Calculations on Cs2Na3(CN2)2(N3) (space group Fmmm) with r²SCAN yield an atomic volume of 16.1 Å^3/atom.
Calculations on tetragonal Sr₅La₂Mn₂O₁₀ (space group I4/mmm) with r²SCAN+U yield an E_form of -2.91 eV/atom.
With r²SCAN, we obtain for rhombohedral Pd₇Be (space group R32) an E_form of -0.12 eV/atom.
With TPSS, we obtain for RbICl2 (space group R-3m) an electron effective mass m* of 1.07 m₀.
Calculations on orthorhombic CsBaCrO₃ (space group Cmce) with PBE+U yield a maximum atom-resolved spin moment of 3.000 Bohr magnetons.
Calculations on GaIn3N4 (space group P3m1) (+5.4% shear strain between [11-20] and [0001]) with GGA-PBEsol yield a ⟨dNN⟩ of 2.069 Å, a minimum distance from N to its nearest neighbors of 1.928 Å and a longest N–X distance (X = first-shell neighbor) of 2.179 Å.
With r²SCAN, we obtain for cubic Rh₃Pb (space group Pm3̄m) an atomic volume of 15.8 Å^3/atom.
Calculations on hexagonal Mn₉InGa₂ (space group P6̄2m) (+1% (0001) biaxial strain) with GGA-PBEsol (remark: doubtful) yield an atomic volume of 12.0 Å^3/atom.